Computed values

## Sc8As4S3 (C2/m, no. 12), tungsten atom occupying a scandium lattice site (next to 2 As and 3 S), site fraction 1/16
PET-MAD-S 1.6 (machine-learned potential) results
substitutional energy: 4.6 eV

## A15 V3Pt, bismuth atom occupying a vanadium lattice site, site fraction 1/24
HSE06 results
remark: doubtful: the cell isn't fully relaxed
substitutional energy: 2.1 eV

## orthorhombic AgCNS (Pnnm), Fe substituting for Ag, 1 in 8
HSE06 results
remark: doubtful: it includes the strain energy of another functional's geometry
substitutional energy: 0.2 eV

## Sc4Ge2O (I4/mmm, no. 139), bismuth atom occupying a germanium lattice site, site fraction 1/10
mBEEF results
remark: doubtful: it includes the strain energy of another functional's geometry
substitutional energy: 0.4 eV